Simulation summary

AlB5N5As [P-6m2] by r2SCAN+rVV10 → cell volume (Z = 1) 152.6 Å³
CdZnHg2STe3 [Amm2] by OFR2 → conventional cell volume 486.3 Å³, number of formula units Z 2
MgAl2SnO6 [R32] by rigid-ion Morse (force field) → volume of the conventional unit cell (hexagonal axes) 286.8 Å³, number of formula units Z 3
AsCa4Cl5 [Cmmm] by r²SCAN → unit cell volume 554.2 Å³, number of formula units Z 2
NbCu2Al [P63/mmc] by r²SCAN → volume of the conventional unit cell (Z = 2) 113.5 Å³
F2O3Si2 [Fdd2] by PBE → unit cell volume 948.6 Å³, number of atoms in the cell 56
K4InGa3S8 [P1] by r²SCAN → cell volume 421.9 Å³, number of formula units Z 1
ordered In0.25Ga0.75As0.25Sb0.75 [R3m] by HSE06 → unit cell volume (hexagonal axes) 694.3 Å³, number of atoms in the cell 24
C2N2Nb3Ti [P-6m2] by PBE → unit cell volume 85.80 Å³, number of atoms in the cell 8
Al3GaN4 [Pmm2] by MACE-MPA-0 (machine-learned potential) → unit cell volume 82.13 Å³, number of formula units Z 1
B8 AlAs by r2SCAN-L → conventional cell volume (Z = 2) 72.51 Å³, volume per atom 18.13 Å³
AlSb [F-43m] by LDA → volume of the conventional unit cell 227.0 Å³, number of atoms in the cell 8
CaMn2Co5 [P-3m1] by r²SCAN → unit-cell volume 624.8 Å³, number of atoms in the cell 40
Ni2B [P63/mmc] by AM05 → conventional cell volume (Z = 2) 53.66 Å³
rocksalt CsH by r2SCAN+rVV10 → volume of the unit cell (Z = 4) 248.7 Å³, volume per atom 31.09 Å³
STa9 [P4/nmm] by r2SCAN+rVV10 → unit-cell volume 352.4 Å³, number of atoms in the cell 20
hcp Al [P63/mmc] by PBE → unit-cell volume (2 atoms) 33.18 Å³, volume per atom 16.59 Å³
Mn3Mo2Si [P63/mmc] by r²SCAN → volume of the unit cell (Z = 2) 155.5 Å³
IrPt3Si4 [Pm] by r²SCAN → unit cell volume (Z = 1) 118.5 Å³, volume per atom 14.81 Å³
I6Pb5S2 [C2/m] by vdW-DF2 → unit cell volume 1070 Å³, number of formula units Z 2
Ga3MoO6 [R-3] by r²SCAN → unit cell volume (hexagonal axes, 60 atoms) 604.8 Å³
C4Si3Sn [Pmm2] by GFN1-xTB (tight binding) → unit cell volume 93.55 Å³, number of formula units Z 1, volume per atom 11.69 Å³
C15 Fe2Lu by optB86b-vdW → unit-cell volume 351.6 Å³, number of atoms in the cell 24
rhombohedral CrCl3 [R-3] by rev-vdW-DF2 → volume of the conventional unit cell (hexagonal axes, Z = 6) 523.9 Å³
ordered Sn0.25Si0.25Ge0.5 [P-4m2] by MACE-MPA-0 (machine-learned potential) → conventional cell volume 99.96 Å³, number of atoms in the cell 4, volume per atom 24.99 Å³
TaNb2Mo2W [C2/m] by PET-MAD-S 1.6 (machine-learned potential) → unit cell volume (Z = 4) 403.4 Å³
GeK2MgO4 [Pca21] by r2SCAN+rVV10 → conventional cell volume (Z = 8) 969.0 Å³, volume per atom 15.14 Å³
AlMg3Ti4 [P4/mmm] by PBEsol → unit-cell volume (8 atoms) 141.3 Å³, volume per atom 17.67 Å³
ordered Ta0.5Nb1.5Ru [Amm2] by MACE-MPA-0 (machine-learned potential) → cell volume V 199.4 Å³, number of atoms in the cell 12
CuI2K [C2/m] by r2SCAN+rVV10 → conventional cell volume (Z = 2) 297.1 Å³, volume per atom 37.14 Å³
CaIrSi3 [I4mm] by MACE-MPA-0 (machine-learned potential) → cell volume 175.4 Å³, number of atoms in the cell 10
AlAsB3N3 [R3m] by PBEsol → unit cell volume (hexagonal axes) 212.0 Å³, number of atoms in the cell 24